Simulation summary

Zr2SiSb3 (space group P-4m2) by Ziman's formula (on r2SCAN's electron-phonon coupling, with PBEsol's spin-orbit correction) -> d ln ρe-ph/dT at T = 300 K (r2SCAN, SOC-corrected where applicable) 0.364 % per K
Pt3Zn2Te (space group I4/mmm, no. 139), spin-orbit: if heavy by Ziman's formula (on r2SCAN's electron-phonon coupling, with PBEsol's spin-orbit correction) -> d ln ρe-ph/dT at T = 300 K (r2SCAN, SOC-corrected where applicable) 0.344 % per K